Simulation summary

Q: What does DFT-HSE06 give for C$_{14}$H$_6$CaCuN$_2$O$_8$ [P2$_1$/c, No. 14]?
A: The magnitude of the largest Cu magnetic moment within atomic spheres is 0.72 Bohr magnetons.

Q: What does DFT-HSE06 give for Cs$_2$AgCeBr$_6$ [Fm-3m, No. 225]?
A: The magnitude of the largest Ce magnetic moment within atomic spheres is 0.99 Bohr magnetons.

Task: estimate the DFT-HSE06 result for BaMoF$_6$ [R-3, No. 148].
Answer: magnitude of the largest Mo magnetic moment within atomic spheres 1.12 Bohr magnetons

Q: What does DFT-HSE06 give for LiAu$_2$F$_8$ [C2/m, No. 12]?
A: The magnitude of the largest Au magnetic moment within atomic spheres is 0.19 Bohr magnetons and the magnitude of the largest F magnetic moment within atomic spheres is 0.15 Bohr magnetons.

Task: estimate the DFT-HSE06 result for BaMnWO$_6$ [P312, No. 149].
Answer: magnitude of the largest Mn magnetic moment within atomic spheres 2.66 Bohr magnetons

Q: What does DFT-HSE06 give for AgNiF$_3$ [R-3c, No. 167]?
A: The magnitude of the largest Ni magnetic moment within atomic spheres is 1.75 Bohr magnetons.

Q: What does DFT-HSE06 give for Li$_4$ReO$_5$ [P-1, No. 2]?
A: The magnitude of the largest Re magnetic moment within atomic spheres is 0.42 Bohr magnetons and the magnitude of the largest O magnetic moment within atomic spheres is 0.10 Bohr magnetons.

Q: What does DFT-HSE06 give for cubic PbVO3 [Pm-3m]?
A: The magnitude of the largest V magnetic moment within atomic spheres is 0.82 Bohr magnetons.